crystal  space group  method  result
Pd(CN)2  Cmmm  HSEsol  volume of the conventional unit cell 404.8 Å³; number of atoms in the cell 20; volume per atom 20.24 Å³
tantalum carbide (TaC)  P63/mmc, hexagonal  DFT-LDA  volume of the conventional unit cell 50.52 Å³; number of atoms in the cell 4
ZnCdMg2Te4  Cm, monoclinic  vdW-DF-cx  volume of the conventional unit cell 533.5 Å³; number of formula units Z 2
2H-copper indium oxide  P63/mmc, hexagonal  SevenNet-0 (machine-learned potential)  volume of the conventional unit cell (8 atoms) 113.7 Å³
Hf3Cu2Ag  P4/nmm  r²SCAN  volume of the conventional unit cell 211.8 Å³; number of formula units Z 2
Sn5AuAg2P6  Cm, monoclinic  r²SCAN  volume of the conventional unit cell (56 atoms) 1295 Å³
In3PSb2  Imm2, orthorhombic  PET-OMat-S (machine-learned potential)  volume of the conventional unit cell 394.2 Å³; number of atoms in the cell 12; volume per atom 32.85 Å³
YCr4C4  I4/m  GGA-PBEsol  volume of the conventional unit cell 188.5 Å³; number of atoms in the cell 18; volume per atom 10.47 Å³
HgLi2I4  I-4, tetragonal  GGA-PBE  volume of the conventional unit cell (14 atoms) 542.5 Å³
zinc-blende SrO  F-43m  MACE-MPA-0 (machine-learned potential)  volume of the conventional unit cell (Z = 4) 181.7 Å³
AuPt4Ba  Cmmm, orthorhombic  r²SCAN  volume of the conventional unit cell (Z = 2) 240.1 Å³
nickel monoaluminide (NiAl)  P213, cubic  GGA-PBEsol  volume of the conventional unit cell 95.85 Å³; number of formula units Z 4
pyrite-type manganese ditelluride  Pa-3, cubic  optB86b-vdW  volume of the conventional unit cell 278.9 Å³; number of formula units Z 4
Nb4TiS4  Cm, monoclinic  r²SCAN  volume of the conventional unit cell (18 atoms) 308.3 Å³; volume per atom 17.13 Å³
CsCl-type magnesium oxide  -  TPSS  volume of the conventional unit cell 18.48 Å³; number of atoms in the cell 2
WScN3  P21/m, monoclinic  r²SCAN  volume of the conventional unit cell 135.2 Å³; number of atoms in the cell 10